crystal & space group & system & functional & remark & result \\
\hline
AcHAt2 & R3m & - & r2SCAN shifted to the HSE06 gap+SOC & - & refractive index n (λ → ∞) 2.33; high-frequency dielectric constant ε∞ 5.45; index of refraction at 589 nm 2.48; Δn(λ → ∞) 0.024; optical anisotropy Δn (589 nm) 0.027; Abbe number 12 \\
Cs2ZnZrS4 & Fddd, #70 & - & r2SCAN+rVV10 & - & zz component of the S electric-field-gradient tensor in its principal axis system 6.53 ×10²¹ V/m²; electric field gradient asymmetry η at the sulfur nucleus 0.22; magnitude of the S quadrupole coupling constant 11.0 MHz; max. NQR freq. (S) 5.53 MHz \\
Ba3BiSn2O9 & P-3m1 & - & r2SCAN meta-GGA & - & plasma frequency 2.21 eV; Fermi velocity vF (rms) 5.88 ×10⁵ m/s; product of electrical resistivity ρ and carrier mean free path λ 59.3 ×10⁻¹⁶ Ω m²; min. plasma freq. 1.25 eV; largest principal plasma frequency 2.56 eV; figure of merit ρλ along the optimal transport axis 44.1 ×10⁻¹⁶ Ω m² \\
CaYCuTe3 & P2_1/m, #11 & - & r2SCAN+rVV10 & - & zz component of the Cu electric-field-gradient tensor in its principal axis system 0.39 ×10²¹ V/m²; electric field gradient asymmetry η at the copper nucleus 0.73; magnitude of the Cu quadrupole coupling constant 2.06 MHz; max. NQR freq. (Cu) 1.12 MHz \\
Fr3Mg2F7 & I4/mmm, #139 & - & r2SCAN meta-GGA & - & convex hull distance ΔE_hull 48 meV per atom; ρ_calc 6.60 g cm⁻³; energy of formation including the spin-orbit interaction -3.315 eV atom⁻¹ \\
ScHf4Rh5 & P4/mmm, #123 & - & r2SCAN meta-GGA & - & orbital-resolved DOS at EF for Sc 3d (eV⁻¹ per Sc atom) 0.58; orbital-resolved DOS at EF for Hf 5d (eV⁻¹ per Hf atom) 0.74; orbital-resolved DOS at EF for Rh 4d (eV⁻¹ per Rh atom) 0.69 \\
BaAu2F8 & I-4, #82 & positive charge carriers (holes) & r2SCAN+SOC & The holes are so heavy that they may hop rather than move in bands, which the calculation assumes & Seebeck coefficient at 900 K and a carrier concentration of 1e+18 cm⁻³ 857 μV/K; Seebeck coefficient at 900 K and a carrier concentration of 1e+19 cm⁻³ 658 μV/K; Seebeck coefficient at 900 K and a carrier concentration of 1e+20 cm⁻³ 460 μV/K; Seebeck coefficient at 900 K and a carrier concentration of 1e+21 cm⁻³ 260 μV/K \\
LiFeI4 & P-42c, #112 & - & r2SCAN+U+rVV10 & - & average electron effective mass 11.00 m_0 \\